Task: estimate the r²SCAN's bands with HSE06's correction to the gap (without spin-orbit coupling) result for NaBeN (space group P4/nmm) (temperature: 300, carriers: electrons, doping: 19).
Answer: computed E$_{CBM}$ − E$_{VBM}$ of the bands used 3.67 eV